Computed values

Li2Mn3O(BO3)2 (Cc) | r2SCAN | total spin moment 0.00 μB per formula unit
Hf16Ta4TlC16Sb8 (C2/m) | r2SCAN+rVV10 | total spin moment 0.00 μB per formula unit